Computed values

wurtzite LiCl / DFT (LDA) / energy relative to the rocksalt structure: 34.47 meV/atom